crystal  functional  remark  Schottky barrier height for electrons [eV]  Schottky barrier height for holes [eV]
monoclinic MoTe₂ (001)/monoclinic Y₂SiO₅ (101̄)  r2SCAN+rVV10 with HSE06 band edges  this method failed a lab check: a barrier's change between two metals on one substrate  3.70  2.86